DFT results

- hexagonal Sc<sub>5</sub>Si<sub>3</sub> (P6<sub>3</sub>/mcm, No. 193): DFT-r2SCAN mean Bader charge on scandium atoms 1.39 e, mean Bader charge on silicon atoms -2.23 e